DFT results

Q: What does MACE-MPA-0 (machine-learned potential) give for ordered ZnS0.4Te0.6 (space group I-4m2, tetragonal)?
A: The volume is 25.8 Å³/atom.